r2SCAN+rVV10 predicts that HfBr2Cl6 (space group C2/c) has a calculated minimum direct band gap with spin-orbit coupling of 2.56 eV.
r²SCAN predicts that Al1 Cr1 Rh6 (space group P4/mmm) has a worst-axis resistivity scaling figure of merit ρ0 × λ of 12.9 ×10⁻¹⁶ Ω m².
r2SCAN+rVV10 gives Cu1 Pu1 Rb1 Te3 (space group Cmcm) an electric field gradient Vzz at Rb of -0.89 ×10²¹ V/m², a quadrupole asymmetry parameter for rubidium of 0.33, a magnitude of the Rb quadrupole coupling constant of 2.89 MHz, a highest ν_NQR(Rb) of 1.47 MHz, an electric field gradient Vzz at Cu of -0.098 ×10²¹ V/m² and a quadrupole asymmetry parameter for copper of 0.89.
r²SCAN predicts that chalcopyrite ZnSnP2 has a largest linear electro-optic coefficient of 2.88 pm/V, a maximum electro-optic figure of merit n³r of 98.8 pm/V and a largest n³r divided by the dielectric constant along the field of 7.71 pm/V.
r²SCAN gives B4 C1 Sc3 (space group Cm) a formation energy from the elements of -0.80 eV atom⁻¹.
HSE predicts that Cs1 H3 K1 Na1 (space group P21/m) has a calculated band gap of 3.81 eV.
r²SCAN gives Ge1 S4 Te4 V4 (space group F-43m) an absolute value of the spin moment μS at the V site (SOC included) of 1.40 μ_B.
r²SCAN predicts that Cu2 Hf1 Se1 Te2 (space group C2/m) has a calculated band gap of 0.19 eV.
r²SCAN gives Ga8 Rh3 Tm3 (space group Immm) an ε2^inter(3 eV) of 18 and an ε2^inter(5 eV) of 9.0.
r²SCAN gives In2 Sc3 Se6 (space group C2/m) a formation energy from the elements of -1.47 eV atom⁻¹.
r2SCAN+rVV10 gives Cs2ThBr8 (space group C2/m) an electric field gradient Vzz at Cs of -6.00 ×10²¹ V/m², a quadrupole asymmetry parameter for cesium of 0.64, a magnitude of the Cs quadrupole coupling constant of 0.498 MHz, a highest ν_NQR(Cs) of 0.102 MHz, an electric field gradient Vzz at Th of -14.8 ×10²¹ V/m² and a quadrupole asymmetry parameter for thorium of 0.09.
r²SCAN predicts that interstitial H next to interstitial O in hexagonal La2O3 (space group P-3m1) (remark: the host may rearrange around H_i–O_i(-3); H_i–O_i(-3) may not be converged) has a (−1/−3) transition level above the valence band of 2.95 eV.
r²SCAN predicts that Pr5Si2O8(SeO3)3F (space group P-1) has an electric field gradient Vzz at F of -2.70 ×10²¹ V/m² and a quadrupole asymmetry parameter for fluorine of 0.26.
r²SCAN predicts that Ba4 Hf3 O10 (space group I4/mmm) has a lowest Γ-point phonon frequency excluding acoustic modes (imaginary reported as negative) of 52.04 1/cm, an ε∞ (isotropic average) of 4.206, a n∞ (orientational average) of 2.051 and an extraordinary minus ordinary refractive index of 0.009.
GGA-PBEsol predicts that Cu1 In1 La2(321) surface (space group Fm-3m) has a work function Φ of 2.99 eV.
HSE gives Br2 Cl1 Gd1 (space group C2/m) a calculated band gap energy Eg of the free-standing monolayer of 5.42 eV.
r²SCAN predicts that VMn3C (space group P4/mmm) has a V/N of 12.3 A^3/atom.
r²SCAN gives B19 MoRh (space group Pmma) an elastic modulus c11 of 537 GPa, an elastic modulus c12 of 163 GPa, an elastic modulus c13 of 192 GPa, an elastic modulus c22 of 533 GPa, an elastic modulus c23 of 157 GPa and an elastic modulus c33 of 490 GPa.
r2SCAN+rVV10 predicts that Ca1 Rb2 S4 U1 (space group P2/m) has a magnetic moment per atom of 0.25 Bohr magnetons per atom.
r²SCAN predicts that Ga5 Rh2 Sc5 (space group Immm) has a Fermi-level DOS projected onto Sc 3d orbitals (per eV per Sc atom) of 0.97, a Fermi-level DOS projected onto Rh 4d orbitals (per eV per Rh atom) of 0.58, a Fermi-level DOS projected onto Ga 4s orbitals (per eV per Ga atom) of 0.025 and a Fermi-level DOS projected onto Ga 4p orbitals (per eV per Ga atom) of 0.40.
r²SCAN predicts that La1 P2 Sc1 (space group R-3m) has a formation energy from the elements of -1.70 eV atom⁻¹.
r2SCAN+rVV10 predicts that Br4 Cs1 Pd1 Tl1 (space group Pmmm) has a density-of-states mass of conduction electrons of 1.5 m_0, an effective density of states in the conduction band at room temperature of 4.4e+19 cm^-3, an energy separation between the two lowest conduction bands of 3.11 eV, a hole effective mass of 2.9 m_0, a mdh* of 6.0 m_0 and an effective DOS Nv (T = 300 K) of 3.7e+20 cm^-3.
r²SCAN gives Cu1 Ga1 Hf1 Se3 (space group Cmcm) a conduction-band effective mass of 0.53 m_0.
GGA-PBEsol predicts that Ga2 Ir2 La1 Sr1(11-20) surface (space group P-3m1) (d_slab = 8.6 Å) has a calculated band gap of 0.00 eV.
r2SCAN+U+rVV10 predicts that Hf1 I6 V1 (space group P-31m) has a shear modulus G of 8.0 GPa, a Young's modulus of 19.9 GPa, a Poisson coefficient of 0.24, a mass density of 5.46 g cm⁻³, a bulk modulus (K) of 12.1 GPa and a universal anisotropy index A^U of 1.6.
r²SCAN predicts that Al5 Fe1 Ru6 (space group Immm) has a number of electrons in occupied 3d states per Fe atom of 6.4, a centre of gravity of the occupied Fe 3d states with respect to the Fermi energy of -3.43 eV, a number of electrons in occupied 4d states per Ru atom of 7.6, a centre of gravity of the occupied Ru 4d states with respect to the Fermi energy of -2.29 eV, a number of electrons in occupied 3p states per Al atom of 2.0 and a centre of gravity of the occupied Al 3p states with respect to the Fermi energy of -3.70 eV.
r2SCAN+rVV10 predicts that RbTlSrCl6 (space group P-31c) has a VB1–VB2 splitting of 0.00 eV.
GGA-PBEsol gives wurtzite MgSe a lowest Γ-point phonon frequency excluding acoustic modes (imaginary reported as negative) of 53.85 1/cm, an ε∞ (isotropic average) of 4.725, a n∞ (orientational average) of 2.174 and an extraordinary minus ordinary refractive index of 0.031. In the lab, MgSe (phase not stated) shows a refractive index of 2.42 (at 589 nm). In the lab, MgSe (rock-salt, Fm-3m) shows an electronic permittivity of 5.95.
r²SCAN predicts that Cu2 Nb1 Ni5 (space group I4/mmm) has an electric field gradient Vzz at Nb of -0.63 ×10²¹ V/m², a quadrupole asymmetry parameter for niobium of 0.00, a magnitude of the Nb quadrupole coupling constant of 4.85 MHz, a highest ν_NQR(Nb) of 0.808 MHz, an electric field gradient Vzz at Cu of -0.19 ×10²¹ V/m² and a quadrupole asymmetry parameter for copper of 0.00.
GGA-PBEsol gives N5 V1 W4 (space group P-6m2) a lowest Γ-point phonon frequency excluding acoustic modes (imaginary reported as negative) of 65.73 1/cm, a basal-plane ρe-ph at room temperature of 32.64 μΩ-cm, a phonon-limited resistivity along the c axis at room temperature of 54.23 μΩ-cm, an electron-phonon coupling constant λ of 1.264 and an electron mean free path (EMFP) at room temperature of 2.411 nm.
r2SCAN+U gives Ba3Ce2(CO3)5F2 (space group C2/m) a convex hull distance ΔE_hull of 1 meV atom⁻¹ and a mass density of 4.77 g cm⁻³. When it is measured, the density is 4.81 g/cm³ (cebaite-(Ce), monoclinic, calculated from X-ray cell).
r2SCAN+D3(BJ)+SOC gives a Cd atom occupying a Ga lattice site (4-fold site) in Au2 Ga2 Y1 (space group Cmme) (on 1 of 12 sublattice sites) a density of electronic states g(E) within roughly 0.4 eV on either side of the Fermi level of 0.411 states/eV per atom.